Computed values

Ti$_2$O$_7$C$_2$ (space group C2/m, #12) by r2SCAN+D4 → cell volume (Z = 2) 255.6 Å³
thallium cerium plutonium selenide Tl$_4$Ce$_3$PuSe$_8$ (space group R-3m, #166) by r2SCAN+rVV10 → cell volume (hexagonal axes) 1474 Å³, number of formula units Z 3
K$_4$Nb$_8$SiO$_{34}$P$_4$ (space group P-4m2, #115) by r2SCAN → cell volume 722.7 Å³, number of atoms in the cell 51, volume per atom 14.17 Å³
sodium cadmium zinc fluoride NaCdZn$_2$F$_7$ (space group Imma, #74) by r2SCAN → cell volume (Z = 4) 546.0 Å³
barium molybdenum fluoride BaMo$_2$F$_8$ (space group Immm, #71) by r2SCAN+U → cell volume (Z = 2) 322.7 Å³, volume per atom 14.67 Å³
silver chromium fluoride AgCrF$_7$ (space group Pnma, #62) by r2SCAN → cell volume (36 atoms) 524.5 Å³
3R-silver indium oxide by PET-OMat-S (machine-learned potential) → cell volume (hexagonal axes) 184.6 Å³, number of formula units Z 3
SrIrIn$_2$ intermetallic (space group Cmcm, #63) by r2SCAN → cell volume (16 atoms) 388.4 Å³
BWO (Bi$_2$WO$_6$) (space group Aea2, #41) by HSE06 → cell volume 508.3 Å³, number of atoms in the cell 36
barium strontium oxide Ba$_3$SrO$_4$ (space group Pm-3m, #221) by RPBE → cell volume 173.0 Å³, number of formula units Z 1
CaNbB4 (space group P6/mmm) by PBEsol → cell volume 123.8 Å³, number of atoms in the cell 12
LiScPb intermetallic (space group F-43m, #216) by HSE06 → cell volume (Z = 4) 307.3 Å³